Simulation summary

crystal, method, unit cell volume [Å³], number of formula units Z
sursassite Mn2Al3Si3O11(OH)3, PBE+U, 472.5, 2